As4 Hf4 Ir3 Rh1 (P-43m) / PET-OMat-S+D3(BJ) (machine-learned potential) / Voigt–Reuss–Hill shear modulus: 56.04 GPa / Hill-averaged Young's modulus: 150.2 GPa / highest zone-center phonon frequency of the computed cell: 222.5 cm^-1 / energy of mixing ΔE_mix (reference states: HfRhAs and HfIrAs, both in space group F-43m): -0.360 meV per atom / Poisson's ratio (Hill): 0.340 / longitudinal wave speed cL in a polycrystal: 4.275 km/s
TaNb4VC3 (Cm) / SevenNet-0 (machine-learned potential) / Voigt–Reuss–Hill shear modulus: 67.11 GPa / Hill-averaged Young's modulus: 181.9 GPa / Poisson's ratio (Hill): 0.355 / longitudinal wave speed cL in a polycrystal: 5.939 km/s / transverse elastic wave velocity in the polycrystal: 2.814 km/s / θD from the mean sound velocity: 391.8 K
In1 La3 Mn1 S7 (P63) / HSE06 (remark: not the ground state) / Voigt–Reuss–Hill shear modulus: 28.71 GPa / Hill-averaged Young's modulus: 72.81 GPa / second-order elastic constant C11: 97.42 GPa / second-order elastic constant C12: 30.84 GPa / second-order elastic constant C13: 37.94 GPa / second-order elastic constant C33: 67.34 GPa
InAsS4 (I-4) / LDA / Voigt–Reuss–Hill shear modulus: 13.24 GPa / Hill-averaged Young's modulus: 34.09 GPa / second-order elastic constant C11: 40.20 GPa / second-order elastic constant C12: 11.56 GPa / second-order elastic constant C13: 26.06 GPa
ordered Ba0.5Sr0.5TeO4 (P-3m1) / PBEsol / Voigt–Reuss–Hill shear modulus: 10.27 GPa / Hill-averaged Young's modulus: 28.67 GPa / second-order elastic constant C11: 64.36 GPa / second-order elastic constant C12: 42.87 GPa / second-order elastic constant C13: 32.20 GPa
ordered Si0.5Ge0.5S2 (P21) / PET-MAD-S 1.6+D3(BJ) (machine-learned potential) / Voigt–Reuss–Hill shear modulus: 10.49 GPa / Hill-averaged Young's modulus: 26.21 GPa / highest zone-center phonon frequency of the computed cell: 561.8 cm^-1 / energy of mixing ΔE_mix (reference states: SiS2 and GeS2, both in space group P21/c): 0.210 meV per atom / Poisson's ratio (Hill): 0.249
ordered Sr0.5Ca0.5GeO3 (P4/mmm), 1/1 superlattice / rigid-ion Morse (force field) / Voigt–Reuss–Hill shear modulus: 113.5 GPa / Hill-averaged Young's modulus: 287.9 GPa / Poisson's ratio (Hill): 0.268 / longitudinal wave speed cL in a polycrystal: 7.975 km/s / transverse elastic wave velocity in the polycrystal: 4.487 km/s / θD from the mean sound velocity: 671.0 K
LaLuSb2 (P4/mmm) / PET-OMat-S (machine-learned potential) / Voigt–Reuss–Hill shear modulus: 28.59 GPa / Hill-averaged Young's modulus: 73.03 GPa / second-order elastic constant C11: 92.25 GPa / second-order elastic constant C12: 55.59 GPa / second-order elastic constant C13: 16.17 GPa / second-order elastic constant C33: 131.3 GPa
AgCuCdGeSe4 (I-4) / PBEsol / Voigt–Reuss–Hill shear modulus: 19.10 GPa / Hill-averaged Young's modulus: 51.90 GPa / second-order elastic constant C11: 78.66 GPa / second-order elastic constant C12: 55.17 GPa / second-order elastic constant C13: 53.11 GPa / second-order elastic constant C33: 72.25 GPa
Cu2 Ge1 P1 Sr1 (I4mm) / MACE-MPA-0 (machine-learned potential) / Voigt–Reuss–Hill shear modulus: 39.92 GPa / Hill-averaged Young's modulus: 100.8 GPa / second-order elastic constant C11: 133.1 GPa / second-order elastic constant C12: 24.04 GPa / second-order elastic constant C13: 53.53 GPa / second-order elastic constant C33: 107.4 GPa
Pd1 V4 (Fmmm), under an applied pressure of 12 GPa / MACE-MPA-0 (machine-learned potential) / Voigt–Reuss–Hill shear modulus: 60.04 GPa / Hill-averaged Young's modulus: 166.6 GPa / Poisson's ratio (Hill): 0.387 / longitudinal wave speed cL in a polycrystal: 6.400 km/s / transverse elastic wave velocity in the polycrystal: 2.745 km/s / θD from the mean sound velocity: 393.5 K
ordered Rb2S0.5Te0.5 (R-3m) / PBEsol / Voigt–Reuss–Hill shear modulus: 6.17 GPa / Hill-averaged Young's modulus: 16.24 GPa / second-order elastic constant C11: 21.73 GPa / second-order elastic constant C12: 10.99 GPa / second-order elastic constant C13: 11.11 GPa